r2SCAN meta-GGA run on Sc2GaF9 (P-3m1) (remark: without LO-TO splitting) finished: highest zone-center phonon frequency = 678 cm⁻¹
r2SCAN + SOC run on Ga4GeSb2Te (I-42m) (remark: The undoped crystal's own electrons and holes change the coefficient by 10 μV/K or more up to 10¹⁸ per cm³ at 600 K and up to 10¹⁹ at 900 K, and the second set's often at heavier doping and lower temperature too. Those values, of which some even have their sign reversed, hang on the gap, and on giving electrons and holes the same relaxation time. r2SCAN usually makes a gap too narrow. HSE06 gives these bands a gap of 0.74 eV) finished: undoped conductivity over relaxation time (a, 300 K) = 0.00058 ×10¹⁸ per Ω m s, undoped conductivity over relaxation time (a, 600 K) = 0.083 ×10¹⁸ per Ω m s, undoped conductivity over relaxation time (a, 900 K) = 0.59 ×10¹⁸ per Ω m s, undoped conductivity over relaxation time (c, 300 K) = 0.00052 ×10¹⁸ per Ω m s, undoped conductivity over relaxation time (c, 600 K) = 0.074 ×10¹⁸ per Ω m s, undoped conductivity over relaxation time (c, 900 K) = 0.51 ×10¹⁸ per Ω m s
HSE06 + SOC run on Sr2ZnAs2 (Cmc21), electrons finished: Seebeck coefficient at 300 K (doping 1e+18 per cm³) = -254 μV/K, Seebeck coefficient at 300 K (doping 1e+19 per cm³) = -97 μV/K, Seebeck coefficient at 300 K (doping 1e+20 per cm³) = -59 μV/K
r2SCAN meta-GGA run on SrY2Ru (P4/mmm, #123) finished: nearest neighbours (Y–Ru) = 2.94 Å, nearest neighbours (Sr–Sr) = 3.47 Å
r2SCAN meta-GGA run on Lu0.375Gd0.625TaO4 (P2/c, #13), random solid solution finished: formation energy = -3.51 eV per atom
r2SCAN+rVV10 run on trigonal Sc2C (0001)/orthorhombic GeS (100) stack finished: shortest distance across = 2.53 Å, interface dipole = 0.06 eV
r2SCAN+rVV10 run on AgCd2AlTe4 (I-42m, #121) finished: electron density of states mass = 0.12 m_e, effective density of conduction states at 300 K = 1.1e+18 per cm³, distance to the next conduction band = 1.08 eV, hole mass = 0.70 m_e, hole density of states mass = 1.0 m_e, effective density of valence states at 300 K = 2.5e+19 per cm³
DFT (PBEsol) run on NbMoIr2Co4 (C2, #5), 2:2 superlattice finished: formation energy = -0.26 eV per atom